First-principles data

## MgAu3Zn (P21/m)
r²SCAN results
Au 5d partial density of states at the Fermi level per eV per Au atom: 0.049
Zn 3d partial density of states at the Fermi level per eV per Zn atom: 0.004

## InIrLa (P-62m)
r²SCAN results
La 5d partial density of states at the Fermi level per eV per La atom: 0.79
La 4f partial density of states at the Fermi level per eV per La atom: 0.12
Ir 5d partial density of states at the Fermi level per eV per Ir atom: 0.58
In 5s partial density of states at the Fermi level per eV per In atom: 0.058
In 5p partial density of states at the Fermi level per eV per In atom: 0.76

## WRh3Pt (P-1)
r²SCAN results
W 5d partial density of states at the Fermi level per eV per W atom: 0.77
Rh 4d partial density of states at the Fermi level per eV per Rh atom: 1.01
Pt 5d partial density of states at the Fermi level per eV per Pt atom: 0.63

## MgNTi3 (Pm-3m)
r²SCAN results
Ti 3d partial density of states at the Fermi level per eV per Ti atom: 0.90
N 2p partial density of states at the Fermi level per eV per N atom: 0.042

## Au3Ba2PtSn4 (P-4m2)
r²SCAN results
Ba 5d partial density of states at the Fermi level per eV per Ba atom: 0.53
Pt 5d partial density of states at the Fermi level per eV per Pt atom: 0.37
Au 5d partial density of states at the Fermi level per eV per Au atom: 0.11
Sn 5s partial density of states at the Fermi level per eV per Sn atom: 0.080
Sn 5p partial density of states at the Fermi level per eV per Sn atom: 0.52

## NbPd4Ti (Pmmm)
r²SCAN results
Ti 3d partial density of states at the Fermi level per eV per Ti atom: 1.17
Nb 4d partial density of states at the Fermi level per eV per Nb atom: 1.27
Pd 4d partial density of states at the Fermi level per eV per Pd atom: 0.24

## Ba8Au5 (C2/m)
r²SCAN results
Ba 5d partial density of states at the Fermi level per eV per Ba atom: 0.82
Au 5d partial density of states at the Fermi level per eV per Au atom: 0.023

## Sc4SiAsSe2 (P2/m)
r²SCAN results
Sc 3d partial density of states at the Fermi level per eV per Sc atom: 0.42
Si 3p partial density of states at the Fermi level per eV per Si atom: 0.080
As 4s partial density of states at the Fermi level per eV per As atom: 0.002
As 4p partial density of states at the Fermi level per eV per As atom: 0.049
Se 4p partial density of states at the Fermi level per eV per Se atom: 0.047

## Au2La3Rh7 (R-3m)
r²SCAN results
La 5d partial density of states at the Fermi level per eV per La atom: 0.25
La 4f partial density of states at the Fermi level per eV per La atom: 0.044
Rh 4d partial density of states at the Fermi level per eV per Rh atom: 0.79
Au 5d partial density of states at the Fermi level per eV per Au atom: 0.15

## V5Mo4Cr2 (P-1)
r²SCAN results
V 3d partial density of states at the Fermi level per eV per V atom: 0.91
Mo 4d partial density of states at the Fermi level per eV per Mo atom: 0.41
Cr 3d partial density of states at the Fermi level per eV per Cr atom: 0.50

## Rh9Sc2Ta (P4/mmm)
r²SCAN results
Sc 3d partial density of states at the Fermi level per eV per Sc atom: 0.50
Ta 5d partial density of states at the Fermi level per eV per Ta atom: 0.49
Rh 4d partial density of states at the Fermi level per eV per Rh atom: 0.75

## AgCTi3 (Pm-3m)
r²SCAN results
Ti 3d partial density of states at the Fermi level per eV per Ti atom: 0.67
Ag 4d partial density of states at the Fermi level per eV per Ag atom: 0.13
C 2p partial density of states at the Fermi level per eV per C atom: 0.045

## As4La2MgNi3 (P-4m2)
r²SCAN results
La 5d partial density of states at the Fermi level per eV per La atom: 0.22
La 4f partial density of states at the Fermi level per eV per La atom: 0.094
Ni 3d partial density of states at the Fermi level per eV per Ni atom: 0.59
As 4s partial density of states at the Fermi level per eV per As atom: 0.033
As 4p partial density of states at the Fermi level per eV per As atom: 0.26

## As4Ni3PdZr3 (Pm)
r²SCAN results
Zr 4d partial density of states at the Fermi level per eV per Zr atom: 0.24
Ni 3d partial density of states at the Fermi level per eV per Ni atom: 0.19
Pd 4d partial density of states at the Fermi level per eV per Pd atom: 0.075
As 4s partial density of states at the Fermi level per eV per As atom: 0.005
As 4p partial density of states at the Fermi level per eV per As atom: 0.070

## Mg2Au8Al (Immm)
r²SCAN results
Au 5d partial density of states at the Fermi level per eV per Au atom: 0.064
Al 3p partial density of states at the Fermi level per eV per Al atom: 0.36

## Ir3Si5Y2 (Ibam)
r²SCAN results
Y 4d partial density of states at the Fermi level per eV per Y atom: 0.41
Ir 5d partial density of states at the Fermi level per eV per Ir atom: 0.30
Si 3p partial density of states at the Fermi level per eV per Si atom: 0.22

## NiRh2W (Pmmn)
r²SCAN results
W 5d partial density of states at the Fermi level per eV per W atom: 0.51
Ni 3d partial density of states at the Fermi level per eV per Ni atom: 0.87
Rh 4d partial density of states at the Fermi level per eV per Rh atom: 0.55

## In2Ir3Ta (P4/mmm)
r²SCAN results
Ta 5d partial density of states at the Fermi level per eV per Ta atom: 1.32
Ir 5d partial density of states at the Fermi level per eV per Ir atom: 0.44
In 5s partial density of states at the Fermi level per eV per In atom: 0.037
In 5p partial density of states at the Fermi level per eV per In atom: 0.14

## PdPtAu14 (Amm2)
r²SCAN results
Pd 4d partial density of states at the Fermi level per eV per Pd atom: 0.40
Pt 5d partial density of states at the Fermi level per eV per Pt atom: 0.45
Au 5d partial density of states at the Fermi level per eV per Au atom: 0.090

## Al4CuPdY2 (Amm2)
r²SCAN results
Y 4d partial density of states at the Fermi level per eV per Y atom: 0.49
Pd 4d partial density of states at the Fermi level per eV per Pd atom: 0.088
Cu 3d partial density of states at the Fermi level per eV per Cu atom: 0.060
Al 3p partial density of states at the Fermi level per eV per Al atom: 0.18

## Tl3RuO7 (Pbam)
r²SCAN results
Tl 6s partial density of states at the Fermi level per eV per Tl atom: 0.006
Tl 6p partial density of states at the Fermi level per eV per Tl atom: 0.005
Ru 4d partial density of states at the Fermi level per eV per Ru atom: 0.23
O 2p partial density of states at the Fermi level per eV per O atom: 0.070

## GeHfNi2 (Cmcm)
r²SCAN results
Ni 3d partial density of states at the Fermi level per eV per Ni atom: 0.57
Hf 5d partial density of states at the Fermi level per eV per Hf atom: 0.58
Ge 4s partial density of states at the Fermi level per eV per Ge atom: 0.015
Ge 4p partial density of states at the Fermi level per eV per Ge atom: 0.41

## AsGe3Te4Y8 (R-3m)
r2SCAN+rVV10 results
Y 4d partial density of states at the Fermi level per eV per Y atom: 0.27
Ge 4s partial density of states at the Fermi level per eV per Ge atom: 0.001
Ge 4p partial density of states at the Fermi level per eV per Ge atom: 0.067
As 4s partial density of states at the Fermi level per eV per As atom: 0.001
As 4p partial density of states at the Fermi level per eV per As atom: 0.034
Te 5s partial density of states at the Fermi level per eV per Te atom: 0.001

## TiCoIrPt (Pmmm)
r²SCAN results
Ti 3d partial density of states at the Fermi level per eV per Ti atom: 0.41
Co 3d partial density of states at the Fermi level per eV per Co atom: 0.51
Ir 5d partial density of states at the Fermi level per eV per Ir atom: 0.31
Pt 5d partial density of states at the Fermi level per eV per Pt atom: 0.16